First-principles data

With HSE06, we obtain for LaZn3N3 (lanthanum zinc nitride) (#194) (elements: metals) an energy of the cheapest swap of two unlike atoms of 1.07 eV.
Calculations on AgSbTe (#62) (elements: metals) with r2SCAN+rVV10 yield an energy of the cheapest swap of two unlike atoms of 0.96 eV.